When a 2D form of 2H-Te2W (N = 4 layers) is calculated with rev-vdW-DF2, the cleavage energy Ecl is 0.4 J/m^2. When a 2D form of BeCl2 (space group #164) (N = 4 layers) is calculated with PBE+D3(BJ), the cleavage energy Ecl is 0.2 J/m^2. We ran PBE+D3(BJ) on a sheet of Bi2Te2Se (space group R-3m) (2 layers) and found that its cleavage energy Ecl is 0.4 J/m^2. We ran LDA on a 2D form of I6PbSn (space group #146) (N = 2 layers) and found that its cleavage energy Ecl is 0.2 J/m^2.